Simulation summary

Task: estimate the r2SCAN meta-GGA result for RuAl3 (I4/mmm).
Answer: total magnetic moment per formula unit 0.00 μB

Task: estimate the r2SCAN meta-GGA result for MnScBiFeO6 (No. 146) (remark: another spin order may be lower).
Answer: total magnetic moment per formula unit 7.05 μB

Q: What does r2SCAN meta-GGA give for Y2Sc3PuS6 (No. 12)?
A: The total magnetic moment per formula unit is 5.52 μB.

Q: What does r2SCAN+rVV10 give for AgTe (No. 164)?
A: The total magnetic moment per formula unit is 0.00 μB.

Task: estimate the r2SCAN+rVV10 result for BiCuP2S6 (P-1).
Answer: total magnetic moment per formula unit 0.00 μB

Q: What does r2SCAN+rVV10 give for (H3O)2Ca(SO4)2 (C2)?
A: The total magnetic moment per formula unit is 0.00 μB.

Task: estimate the r2SCANh result for Cd16Ge16N31H (No. 1).
Answer: total magnetic moment per formula unit 0.00 μB

Q: What does r2SCAN+rVV10 give for NaTlGa2S4 (P4/mcc)?
A: The total magnetic moment per formula unit is 0.00 μB.

Task: estimate the r2SCAN meta-GGA result for HfTiGaC (No. 164).
Answer: total magnetic moment per formula unit 0.00 μB

Task: estimate the r2SCAN meta-GGA result for In2WO3 (No. 63).
Answer: total magnetic moment per formula unit 0.00 μB

Q: What does r2SCAN meta-GGA give for LaNiBC (No. 129)?
A: The total magnetic moment per formula unit is 0.00 μB.

Q: What does r2SCAN meta-GGA give for Sr2AlTiS5 (No. 36)?
A: The total magnetic moment per formula unit is 0.00 μB.